Within PET-MAD-S 1.6 (machine-learned potential), Sn2GeSi [P-4m2] is found to have a unit cell volume of 112.7 Å³ and a number of formula units Z of 1.

HfOs3B [Pm-3m] was studied in DFT (r2SCAN), where its unit cell volume equals 69.75 Å³ and its number of formula units Z equals 1.